Simulation summary

Compound; Space group; Method; Result
CoPt3Se8; R-3m; rVV10; "cell volume V (hexagonal axes) 802.3 Å³; number of atoms in the cell 36; volume per atom 22.29 Å³"
Th3Pd2; R-3; r²SCAN; cell volume V (hexagonal axes, 45 atoms) 1167 Å³
PtSSe; P-3m1; PBE+D3(BJ); "cell volume V 110.4 Å³; number of atoms in the cell 6; volume per atom 18.40 Å³"
NiCr2SnO6; R3; r²SCAN; "cell volume V (hexagonal axes) 311.5 Å³; number of formula units Z 3; volume per atom 10.38 Å³"